DFT results

1. orthorhombic GeNbO4 (space group Pna21): r2SCAN meta-GGA volume of the conventional unit cell (48 atoms) 567.4 Å³, volume per atom 11.82 Å³
2. cubic LiNiCuSn (space group F-43m): r2SCAN+rVV10 cell volume 217.8 Å³, number of formula units Z 4
3. δ-Al3Ni2: TM cell volume V 66.95 Å³, number of atoms in the cell 5
4. orthorhombic CsHgSb (space group Pbca): r2SCAN meta-GGA unit-cell volume (24 atoms) 961.7 Å³
5. hexagonal KCuP (space group P63/mmc): r2SCAN+rVV10 volume of the unit cell 133.2 Å³, number of formula units Z 2, volume per atom 22.20 Å³
6. orthorhombic LiMnZrS4 (space group Imma): r2SCAN meta-GGA unit cell volume 563.3 Å³, number of atoms in the cell 28
7. monoclinic LuTiNbO6 (space group Cm): HSE06 hybrid DFT volume of the conventional unit cell (18 atoms) 227.2 Å³, volume per atom 12.62 Å³
8. monoclinic InSi3C3N (space group Pm): r2SCAN meta-GGA cell volume (Z = 1) 90.89 Å³, volume per atom 11.36 Å³
9. tetragonal ordered Zr0.5Ti0.5O2 (space group I41md): HSE06 hybrid DFT volume of the unit cell 276.2 Å³, number of atoms in the cell 24
10. tetragonal Sc2YN3 (space group I4/mmm): PET-OMat-S (machine-learned potential) cell volume 152.3 Å³, number of formula units Z 2, volume per atom 12.69 Å³
11. trigonal Ti3Nb3Al2C4 (space group P3m1): r2SCAN meta-GGA volume of the unit cell 157.0 Å³, number of formula units Z 1
12. L12 Pt3Sn: optB88-vdW cell volume (Z = 1) 68.71 Å³, volume per atom 17.18 Å³
13. monoclinic RhTeI (space group P21/m): r2SCAN+rVV10 conventional cell volume (Z = 2) 167.0 Å³, volume per atom 27.83 Å³
14. trigonal Al35VN36 (space group P3m1): r2SCAN meta-GGA cell volume V (Z = 1) 752.4 Å³
15. BeZn4S5 (space group I-4m2): PET-OMAD-S (machine-learned potential) cell volume V 362.9 Å³, number of atoms in the cell 20, volume per atom 18.15 Å³
16. cubic Al3Co (space group Pm-3m): PET-OMat-S (machine-learned potential) unit cell volume (Z = 1) 54.34 Å³